Computed values

r²SCAN+rVV10 run on CmI₂Cl [#12] finished: mean Bader charge (Cm) = 1.88 e, mean Bader charge (I) = -0.59 e, mean Bader charge (Cl) = -0.69 e
r²SCAN+U run on CuFeRhO₄ (copper iron rhodium oxide) [#91] finished: net magnetic moment = 0.6 μB per atom